DFT results

Calculations on FeNi5 [Amm2] with DFT (r2SCAN) yield a mean Bader atomic volume of iron of 10.2 Å3 and a mean Bader atomic volume of nickel of 10.8 Å3.

Calculations on K2HgF5 [C2/c] with DFT (r2SCAN) yield a mean Bader atomic volume of potassium of 19.9 Å3, a mean Bader atomic volume of mercury of 16.5 Å3 and a mean Bader atomic volume of fluorine of 17.0 Å3.

Calculations on TiIrAl3 [Pm-3m] with DFT (r2SCAN) yield a mean Bader atomic volume of titanium of 11.8 Å3, a mean Bader atomic volume of iridium of 35.9 Å3 and a mean Bader atomic volume of aluminum of 9.7 Å3.

Calculations on Sr4PdPt [I41/amd] with DFT (r2SCAN) yield a mean Bader atomic volume of strontium of 24.3 Å3, a mean Bader atomic volume of palladium of 52.1 Å3 and a mean Bader atomic volume of platinum of 53.6 Å3.

With DFT (r2SCAN), we obtain for Cs2BiPaO6 [Fm-3m] a mean Bader atomic volume of cesium of 27.0 Å3, a mean Bader atomic volume of bismuth of 13.4 Å3, a mean Bader atomic volume of protactinium of 15.5 Å3 and a mean Bader atomic volume of oxygen of 13.8 Å3.

Calculations on LaPdPtAl [R3m] with DFT (r2SCAN) yield a mean Bader atomic volume of lanthanum of 21.8 Å3, a mean Bader atomic volume of palladium of 24.1 Å3, a mean Bader atomic volume of platinum of 28.7 Å3 and a mean Bader atomic volume of aluminum of 8.8 Å3.

With r2SCAN+rVV10, we obtain for cesium triiodide [Pnma] a mean Bader atomic volume of cesium of 39.0 Å3 and a mean Bader atomic volume of iodine of 48.8 Å3.

Calculations on Sr8As5S [I-4] with r2SCAN+rVV10 yield a mean Bader atomic volume of strontium of 20.3 Å3, a mean Bader atomic volume of arsenic of 42.3 Å3 and a mean Bader atomic volume of sulfur of 36.4 Å3.

With r2SCAN+rVV10, we obtain for Fr5RbH6 [C2/m] a mean Bader atomic volume of francium of 46.4 Å3, a mean Bader atomic volume of rubidium of 32.4 Å3 and a mean Bader atomic volume of hydrogen of 19.4 Å3.

Calculations on MnTaSe4 [P2/m] with r2SCAN+rVV10 yield a mean Bader atomic volume of manganese of 10.7 Å3, a mean Bader atomic volume of tantalum of 13.2 Å3 and a mean Bader atomic volume of selenium of 27.9 Å3.

With r2SCAN+rVV10, we obtain for KSbSeS [P-1] a mean Bader atomic volume of potassium of 21.5 Å3, a mean Bader atomic volume of antimony of 28.2 Å3, a mean Bader atomic volume of selenium of 38.2 Å3 and a mean Bader atomic volume of sulfur of 33.9 Å3.

Calculations on MgZn2Al3 [Immm] with DFT (r2SCAN) yield a mean Bader atomic volume of magnesium of 6.3 Å3, a mean Bader atomic volume of zinc of 24.4 Å3 and a mean Bader atomic volume of aluminum of 16.0 Å3.

With DFT (r2SCAN), we obtain for MnNi4Ir [Cmmm] a mean Bader atomic volume of manganese of 9.4 Å3, a mean Bader atomic volume of nickel of 10.8 Å3 and a mean Bader atomic volume of iridium of 17.1 Å3.

Calculations on PuZrF6 [R-3m] with r2SCAN+U yield a mean Bader atomic volume of plutonium of 23.9 Å3, a mean Bader atomic volume of zirconium of 10.2 Å3 and a mean Bader atomic volume of fluorine of 17.9 Å3.

With DFT (r2SCAN), we obtain for NbNi2Pd3 [Cmmm] a mean Bader atomic volume of niobium of 12.3 Å3, a mean Bader atomic volume of nickel of 11.9 Å3 and a mean Bader atomic volume of palladium of 15.6 Å3.

Calculations on Rb4Zr3Te16 [C2/c] with r2SCAN+rVV10 yield a mean Bader atomic volume of rubidium of 30.0 Å3, a mean Bader atomic volume of zirconium of 14.9 Å3 and a mean Bader atomic volume of tellurium of 41.3 Å3.

With DFT (r2SCAN), we obtain for Ba3YbRu2O9 [P63/mmc] a mean Bader atomic volume of barium of 22.6 Å3, a mean Bader atomic volume of ytterbium of 11.6 Å3, a mean Bader atomic volume of ruthenium of 9.9 Å3 and a mean Bader atomic volume of oxygen of 13.0 Å3.

With DFT (r2SCAN), we obtain for Hf3Mn2Cu [P4/mmm] a mean Bader atomic volume of hafnium of 16.6 Å3, a mean Bader atomic volume of manganese of 18.7 Å3 and a mean Bader atomic volume of copper of 18.3 Å3.

Calculations on Ba2SnSbTe5 [Cmc21] with r2SCAN+rVV10 yield a mean Bader atomic volume of barium of 29.0 Å3, a mean Bader atomic volume of tin of 25.6 Å3, a mean Bader atomic volume of antimony of 27.6 Å3 and a mean Bader atomic volume of tellurium of 43.9 Å3.

With r2SCAN+rVV10, we obtain for K2AgSbS4 [Pnn2] a mean Bader atomic volume of potassium of 21.0 Å3, a mean Bader atomic volume of silver of 23.0 Å3, a mean Bader atomic volume of antimony of 18.5 Å3 and a mean Bader atomic volume of sulfur of 31.7 Å3.

Calculations on Cs2InPuBr6 [P21/c] with r2SCAN+U yield a mean Bader atomic volume of cesium of 41.5 Å3, a mean Bader atomic volume of indium of 31.2 Å3, a mean Bader atomic volume of plutonium of 21.5 Å3 and a mean Bader atomic volume of bromine of 44.3 Å3.

Calculations on ZrNbO4 [C2/m] with DFT (r2SCAN) yield a mean Bader atomic volume of zirconium of 11.0 Å3, a mean Bader atomic volume of niobium of 10.4 Å3 and a mean Bader atomic volume of oxygen of 15.2 Å3.

Calculations on barium zirconium borate [R-3c] with DFT (r2SCAN) yield a mean Bader atomic volume of barium of 24.6 Å3, a mean Bader atomic volume of zirconium of 10.0 Å3, a mean Bader atomic volume of boron of 1.6 Å3 and a mean Bader atomic volume of oxygen of 15.6 Å3.

With DFT (r2SCAN), we obtain for Er4Os7Ge6 [Im-3m] a mean Bader atomic volume of erbium of 13.6 Å3, a mean Bader atomic volume of osmium of 19.3 Å3 and a mean Bader atomic volume of germanium of 15.9 Å3.

Calculations on SrPt4B4 [I4/m] with DFT (r2SCAN) yield a mean Bader atomic volume of strontium of 17.4 Å3, a mean Bader atomic volume of platinum of 19.4 Å3 and a mean Bader atomic volume of boron of 7.3 Å3.

Calculations on Sc5HfPd4 [P4/mmm] with DFT (r2SCAN) yield a mean Bader atomic volume of scandium of 11.5 Å3, a mean Bader atomic volume of hafnium of 31.2 Å3 and a mean Bader atomic volume of palladium of 25.1 Å3.

With r2SCAN+rVV10, we obtain for N2S3O2 [C2/c] a mean Bader atomic volume of nitrogen of 15.4 Å3, a mean Bader atomic volume of sulfur of 16.9 Å3 and a mean Bader atomic volume of oxygen of 17.2 Å3.

With DFT (r2SCAN), we obtain for Li8AuIn2 [R-3m] a mean Bader atomic volume of lithium of 4.0 Å3, a mean Bader atomic volume of gold of 53.7 Å3 and a mean Bader atomic volume of indium of 52.3 Å3.

With DFT (r2SCAN), we obtain for BaPtF6 [R-3m] a mean Bader atomic volume of barium of 22.9 Å3, a mean Bader atomic volume of platinum of 12.4 Å3 and a mean Bader atomic volume of fluorine of 13.7 Å3.

With DFT (r2SCAN), we obtain for Ba3PtZn3 [C2/m] a mean Bader atomic volume of barium of 31.9 Å3, a mean Bader atomic volume of platinum of 30.6 Å3 and a mean Bader atomic volume of zinc of 29.2 Å3.

Calculations on molybdenum iron boride [P4/mbm] with DFT (r2SCAN) yield a mean Bader atomic volume of molybdenum of 12.5 Å3, a mean Bader atomic volume of iron of 10.2 Å3 and a mean Bader atomic volume of boron of 8.7 Å3.

Calculations on Rb6BrF5 [C2/m] with r2SCAN+rVV10 yield a mean Bader atomic volume of rubidium of 26.7 Å3, a mean Bader atomic volume of bromine of 40.8 Å3 and a mean Bader atomic volume of fluorine of 19.1 Å3.